Calculated properties

Within HSE06, Ga₂AlSb₃ (I-4m2, No. 119) is found to have a theoretical energy gap of 1.18 eV.

CdAu₂SiTe₄ (I-42m, No. 121) was studied in r2SCAN+rVV10, where its net magnetic moment μ equals 0.00 μB/atom.

Ca₂Mo₃O₈ (P6₃mc, No. 186) was studied in r2SCAN+U, where its E_form equals -2.43 eV atom⁻¹.

Within r2SCAN+rVV10, the cubic PrB₆(111)/CsCl-type NdZn(111) interface is found to have a work of separation of 1.94 J/m², a shortest interatomic distance across the interface of 2.16 Å and a ΔΦ (PrB₆ relative to NdZn) of 0.30 eV.